Simulation summary

Task: estimate the r2SCAN result for K1 O7 P2 Y1 (P21/c, monoclinic).
Answer: average phonon frequency of the K atoms 96 cm^-1, average phonon frequency of the Y atoms 193 cm^-1, average phonon frequency of the P atoms 644 cm^-1 and average phonon frequency of the O atoms 501 cm^-1

Q: What does r2SCAN give for MgRhF6 (R-3)?
A: The average phonon frequency of the Mg atoms is 318 cm^-1, the average phonon frequency of the Rh atoms is 284 cm^-1 and the average phonon frequency of the F atoms is 313 cm^-1.

Task: estimate the r2SCAN+rVV10 result for Ga1 Si1 Te3 (P-31m, trigonal).
Answer: average phonon frequency of the Ga atoms 109 cm^-1, average phonon frequency of the Si atoms 333 cm^-1 and average phonon frequency of the Te atoms 99 cm^-1

Q: What does r2SCAN give for niobium ruthenium germanide (Nb2Ru3Ge2) (R3m, rhombohedral)?
A: The average phonon frequency of the Nb atoms is 193 cm^-1, the average phonon frequency of the Ru atoms is 190 cm^-1 and the average phonon frequency of the Ge atoms is 180 cm^-1.

Task: estimate the r2SCAN+rVV10 result for Br2 Ce1 Se2 (C2/m, monoclinic).
Answer: average phonon frequency of the Ce atoms 126 cm^-1, average phonon frequency of the Se atoms 129 cm^-1 and average phonon frequency of the Br atoms 102 cm^-1

Q: What does r2SCAN give for half-Heusler MgNiBi?
A: The average phonon frequency of the Mg atoms is 214 cm^-1, the average phonon frequency of the Ni atoms is 152 cm^-1 and the average phonon frequency of the Bi atoms is 90 cm^-1.

Q: What does r2SCAN+rVV10 give for As1 In2 Sb1 (I-42d, tetragonal)?
A: The average phonon frequency of the In atoms is 117 cm^-1, the average phonon frequency of the Sb atoms is 125 cm^-1 and the average phonon frequency of the As atoms is 169 cm^-1.

Q: What does r2SCAN give for As1 S1 Y1 (Pnma, orthorhombic)?
A: The DOS-weighted average phonon frequency ω_av is 181 cm^-1, the Debye temperature from the mean phonon frequency is 347 K, the largest gap in the vibrational density of states (VDOS) is 0 cm^-1, the zero-point vibrational energy is 33.7 meV/atom and the constant-volume specific heat (Cv, 298 K) is 0.356 J/(g K).

Task: estimate the r2SCAN result for Ba2 O8 P2 Pd1 (C2/m, monoclinic).
Answer: average phonon frequency of the Ba atoms 102 cm^-1, average phonon frequency of the Pd atoms 192 cm^-1, average phonon frequency of the P atoms 632 cm^-1 and average phonon frequency of the O atoms 493 cm^-1

Q: What does r2SCAN give for yttrium copper oxide (Y3CuO6) (P-1, triclinic)?
A: The average phonon frequency of the Y atoms is 189 cm^-1, the average phonon frequency of the Cu atoms is 277 cm^-1 and the average phonon frequency of the O atoms is 420 cm^-1.

Task: estimate the r2SCAN result for magnesium nickel chromium sulfide (Mg2NiCr3S8) (R-3m, rhombohedral).
Answer: average phonon frequency of the Mg atoms 262 cm^-1, average phonon frequency of the Ni atoms 204 cm^-1, average phonon frequency of the Cr atoms 235 cm^-1 and average phonon frequency of the S atoms 254 cm^-1

Task: estimate the r2SCAN+rVV10 result for thallium silver iodide (Tl2AgI3) (R-3, rhombohedral).
Answer: average phonon frequency of the Tl atoms 38 cm^-1, average phonon frequency of the Ag atoms 60 cm^-1 and average phonon frequency of the I atoms 69 cm^-1

Q: What does r2SCAN give for strontium ruthenium oxide (SrRuO4) (I41/amd, tetragonal)?
A: The average phonon frequency of the Sr atoms is 134 cm^-1, the average phonon frequency of the Ru atoms is 233 cm^-1 and the average phonon frequency of the O atoms is 385 cm^-1.

Task: estimate the r2SCAN+rVV10 result for Nb2 Pt1 S4 Se2 (C2/m, monoclinic).
Answer: average phonon frequency of the Pt atoms 112 cm^-1, average phonon frequency of the Nb atoms 205 cm^-1, average phonon frequency of the Se atoms 162 cm^-1 and average phonon frequency of the S atoms 288 cm^-1

Q: What does r2SCAN give for Cd1 Ge1 Li2 O4 (Pmn21, orthorhombic)?
A: The average phonon frequency of the Li atoms is 428 cm^-1, the average phonon frequency of the Cd atoms is 122 cm^-1, the average phonon frequency of the Ge atoms is 294 cm^-1 and the average phonon frequency of the O atoms is 452 cm^-1.

Task: estimate the r2SCAN+rVV10 result for Ag1 Ge1 La1 Te3 (P21/m, monoclinic).
Answer: average phonon frequency of the Ag atoms 88 cm^-1, average phonon frequency of the La atoms 96 cm^-1, average phonon frequency of the Ge atoms 97 cm^-1 and average phonon frequency of the Te atoms 95 cm^-1

Task: estimate the r2SCAN result for sodium indium selenide (NaInSe2) (R-3m, rhombohedral).
Answer: average phonon frequency of the Na atoms 139 cm^-1, average phonon frequency of the In atoms 108 cm^-1 and average phonon frequency of the Se atoms 129 cm^-1

Q: What does r2SCAN give for Sr3Ir4Ga4 intermetallic (I-43m, cubic)?
A: The average phonon frequency of the Sr atoms is 107 cm^-1, the average phonon frequency of the Ir atoms is 118 cm^-1 and the average phonon frequency of the Ga atoms is 167 cm^-1.

Q: What does r2SCAN+rVV10 give for GaSiAsSe (P3m1)?
A: The average phonon frequency of the Ga atoms is 176 cm^-1, the average phonon frequency of the Si atoms is 334 cm^-1, the average phonon frequency of the As atoms is 166 cm^-1 and the average phonon frequency of the Se atoms is 157 cm^-1.

Q: What does r2SCAN+rVV10 give for dysprosium iron telluride (Dy6FeTe2) (P-62m, hexagonal)?
A: The average phonon frequency of the Dy atoms is 90 cm^-1, the average phonon frequency of the Fe atoms is 147 cm^-1 and the average phonon frequency of the Te atoms is 107 cm^-1.

Q: What does r2SCAN+U give for Ba2 F1 Mn1 O3 (P4/nmm, tetragonal)?
A: The average phonon frequency of the Ba atoms is 110 cm^-1, the average phonon frequency of the Mn atoms is 262 cm^-1, the average phonon frequency of the O atoms is 322 cm^-1 and the average phonon frequency of the F atoms is 174 cm^-1.

Q: What does r2SCAN+rVV10 give for rubidium magnesium scandium bromide (RbMgScBr6) (P-31c, trigonal)?
A: The average phonon frequency of the Rb atoms is 70 cm^-1, the average phonon frequency of the Mg atoms is 218 cm^-1, the average phonon frequency of the Sc atoms is 215 cm^-1 and the average phonon frequency of the Br atoms is 99 cm^-1.

Q: What does r2SCAN give for Na3 O3 Sb1 (I-43m, cubic)?
A: The average phonon frequency of the Na atoms is 204 cm^-1, the average phonon frequency of the Sb atoms is 165 cm^-1 and the average phonon frequency of the O atoms is 375 cm^-1.

Q: What does r2SCAN+rVV10 give for europium magnesium antimonide (EuMg2Sb2) (P-3m1, trigonal)?
A: The DOS-weighted average phonon frequency ω_av is 145 cm^-1, the Debye temperature from the mean phonon frequency is 278 K, the largest gap in the vibrational density of states (VDOS) is 55 cm^-1, the zero-point vibrational energy is 26.9 meV/atom and the constant-volume specific heat (Cv, 298 K) is 0.267 J/(g K).